DFT results

At the DFT-LDA level, U2PN2 (space group I4/mmm) shows a net moment per formula unit of 0.46 μB.